Computed values

Crystal & Symmetry & Theory & Result \\
\hline
BaHgSnS4 & Pnn2 & r2SCAN+rVV10 & Vzz at the Sn nucleus -11.3 ×10²¹ V/m²; asymmetry parameter of the electric field gradient at Sn 0.59 \\
CsEr2Cu3Se5 & Cmcm & DFT-r2SCAN & Vzz at the Cs nucleus 8.44 ×10²¹ V/m²; asymmetry parameter of the electric field gradient at Cs 0.56; unsigned quadrupole coupling constant (QCC) of Cs 0.700 MHz; highest nuclear quadrupole resonance frequency of cesium 0.145 MHz \\
Cs6AlS4 & P63mc & r2SCAN+rVV10 & Vzz at the Al nucleus 0.25 ×10²¹ V/m²; asymmetry parameter of the electric field gradient at Al 0.00; unsigned quadrupole coupling constant (QCC) of Al 0.872 MHz; highest nuclear quadrupole resonance frequency of aluminum 0.262 MHz \\
Tl4SeI2 & Pbam & r2SCAN+rVV10 & Vzz at the Se nucleus -5.39 ×10²¹ V/m²; asymmetry parameter of the electric field gradient at Se 0.40; Vzz at the I nucleus 11.4 ×10²¹ V/m²; asymmetry parameter of the electric field gradient at I 0.13; unsigned quadrupole coupling constant (QCC) of I 190 MHz; highest nuclear quadrupole resonance frequency of iodine 56.8 MHz \\
Ca5MgCl12 & C2/m & r2SCAN+rVV10 & Vzz at the Mg nucleus 0.39 ×10²¹ V/m²; asymmetry parameter of the electric field gradient at Mg 0.01; unsigned quadrupole coupling constant (QCC) of Mg 1.89 MHz; highest nuclear quadrupole resonance frequency of magnesium 0.568 MHz \\
Rb2Ga2Se3 & C2/m & r2SCAN+rVV10 & Vzz at the Ga nucleus -7.78 ×10²¹ V/m²; asymmetry parameter of the electric field gradient at Ga 0.02; unsigned quadrupole coupling constant (QCC) of Ga 32.2 MHz; highest nuclear quadrupole resonance frequency of gallium 16.1 MHz \\
UCo2Si2 & I4/mmm & DFT-r2SCAN & Vzz at the Co nucleus -1.48 ×10²¹ V/m²; asymmetry parameter of the electric field gradient at Co 0.00; unsigned quadrupole coupling constant (QCC) of Co 15.0 MHz; highest nuclear quadrupole resonance frequency of cobalt 3.22 MHz; Vzz at the Si nucleus 2.39 ×10²¹ V/m²; asymmetry parameter of the electric field gradient at Si 0.00 \\
La2Mg3Ni2Ga & Cm & DFT-r2SCAN & Vzz at the Ga nucleus 3.63 ×10²¹ V/m²; asymmetry parameter of the electric field gradient at Ga 0.17; unsigned quadrupole coupling constant (QCC) of Ga 15.0 MHz; highest nuclear quadrupole resonance frequency of gallium 7.54 MHz \\
CuSbOS & Pbcm & DFT-r2SCAN & Vzz at the Cu nucleus 7.31 ×10²¹ V/m²; asymmetry parameter of the electric field gradient at Cu 0.52; unsigned quadrupole coupling constant (QCC) of Cu 38.9 MHz; highest nuclear quadrupole resonance frequency of copper 20.3 MHz; Vzz at the O nucleus -8.24 ×10²¹ V/m²; asymmetry parameter of the electric field gradient at O 0.65 \\
Sr2Ag2USe5 & C2/m & r2SCAN+rVV10 & Vzz at the Ag nucleus 5.81 ×10²¹ V/m²; asymmetry parameter of the electric field gradient at Ag 0.58; Vzz at the Sr nucleus 3.41 ×10²¹ V/m²; asymmetry parameter of the electric field gradient at Sr 0.33; unsigned quadrupole coupling constant (QCC) of Sr 25.1 MHz; highest nuclear quadrupole resonance frequency of strontium 4.15 MHz \\
Ca2CoIrO6 & P21/c & r2SCAN+U & Vzz at the Ca nucleus -2.30 ×10²¹ V/m²; asymmetry parameter of the electric field gradient at Ca 0.26; unsigned quadrupole coupling constant (QCC) of Ca 2.27 MHz; highest nuclear quadrupole resonance frequency of calcium 0.482 MHz; Vzz at the Co nucleus 9.21 ×10²¹ V/m²; asymmetry parameter of the electric field gradient at Co 0.47 \\
Cs2TlYCl6 & P21/c & r2SCAN+rVV10 & Vzz at the Cs nucleus 2.72 ×10²¹ V/m²; asymmetry parameter of the electric field gradient at Cs 0.97; unsigned quadrupole coupling constant (QCC) of Cs 0.225 MHz; highest nuclear quadrupole resonance frequency of cesium 0.043 MHz; Vzz at the Tl nucleus 2.07 ×10²¹ V/m²; asymmetry parameter of the electric field gradient at Tl 0.69 \\
Ca2MnN2 & C2/m & DFT-r2SCAN & Vzz at the Mn nucleus -9.75 ×10²¹ V/m²; asymmetry parameter of the electric field gradient at Mn 0.12; unsigned quadrupole coupling constant (QCC) of Mn 77.8 MHz; highest nuclear quadrupole resonance frequency of manganese 23.3 MHz \\
Sc2Ni2Ga3 & C2/m & DFT-r2SCAN & Vzz at the Sc nucleus -1.80 ×10²¹ V/m²; asymmetry parameter of the electric field gradient at Sc 0.30; unsigned quadrupole coupling constant (QCC) of Sc 9.57 MHz; highest nuclear quadrupole resonance frequency of scandium 2.03 MHz; Vzz at the Ni nucleus 2.35 ×10²¹ V/m²; asymmetry parameter of the electric field gradient at Ni 0.53 \\
La5GeS5 & C2/m & r2SCAN+rVV10 & Vzz at the Ge nucleus 2.01 ×10²¹ V/m²; asymmetry parameter of the electric field gradient at Ge 0.44; unsigned quadrupole coupling constant (QCC) of Ge 9.55 MHz; highest nuclear quadrupole resonance frequency of germanium 1.57 MHz \\
La4Au & I4/m & DFT-r2SCAN & Vzz at the La nucleus 8.41 ×10²¹ V/m²; unsigned quadrupole coupling constant (QCC) of La 41.9 MHz; highest nuclear quadrupole resonance frequency of lanthanum 8.93 MHz \\
Mg3RhCu2 & P4/mmm & DFT-r2SCAN & Vzz at the Rh nucleus 3.50 ×10²¹ V/m²; asymmetry parameter of the electric field gradient at Rh 0.00; Vzz at the Cu nucleus -1.25 ×10²¹ V/m²; asymmetry parameter of the electric field gradient at Cu 0.00; unsigned quadrupole coupling constant (QCC) of Cu 6.66 MHz; highest nuclear quadrupole resonance frequency of copper 3.33 MHz \\
CsLiGaI3 & P21/m & r2SCAN+rVV10 & Vzz at the Cs nucleus -2.10 ×10²¹ V/m²; asymmetry parameter of the electric field gradient at Cs 0.04; unsigned quadrupole coupling constant (QCC) of Cs 0.174 MHz; highest nuclear quadrupole resonance frequency of cesium 0.037 MHz; Vzz at the Li nucleus -0.041 ×10²¹ V/m²; asymmetry parameter of the electric field gradient at Li 0.73 \\
LaPS & Pnma & DFT-r2SCAN & Vzz at the P nucleus -11.4 ×10²¹ V/m²; asymmetry parameter of the electric field gradient at P 0.66 \\
K2TaPN4 & I-4 & DFT-r2SCAN & Vzz at the Ta nucleus 1.02 ×10²¹ V/m²; asymmetry parameter of the electric field gradient at Ta 0.00; unsigned quadrupole coupling constant (QCC) of Ta 77.9 MHz; highest nuclear quadrupole resonance frequency of tantalum 16.7 MHz; Vzz at the P nucleus 0.041 ×10²¹ V/m²; asymmetry parameter of the electric field gradient at P 0.00 \\
Mg3In2Al & Cmmm & DFT-r2SCAN & Vzz at the In nucleus -3.81 ×10²¹ V/m²; asymmetry parameter of the electric field gradient at In 0.26; unsigned quadrupole coupling constant (QCC) of In 71.1 MHz; highest nuclear quadrupole resonance frequency of indium 11.8 MHz; Vzz at the Al nucleus -0.67 ×10²¹ V/m²; asymmetry parameter of the electric field gradient at Al 0.21 \\
Li14Cd2O9 & P-3 & DFT-r2SCAN & Vzz at the Cd nucleus -8.71 ×10²¹ V/m²; asymmetry parameter of the electric field gradient at Cd 0.00 \\
Ta2Pd3Se8 & Pbam & DFT-r2SCAN & Vzz at the Ta nucleus -17.3 ×10²¹ V/m²; asymmetry parameter of the electric field gradient at Ta 0.34; unsigned quadrupole coupling constant (QCC) of Ta 1329 MHz; highest nuclear quadrupole resonance frequency of tantalum 281 MHz \\
MgPt2Zn & P4/mmm & DFT-r2SCAN & Vzz at the Mg nucleus -0.92 ×10²¹ V/m²; asymmetry parameter of the electric field gradient at Mg 0.00; unsigned quadrupole coupling constant (QCC) of Mg 4.41 MHz; highest nuclear quadrupole resonance frequency of magnesium 1.32 MHz; Vzz at the Zn nucleus -1.64 ×10²¹ V/m²; asymmetry parameter of the electric field gradient at Zn 0.00 \\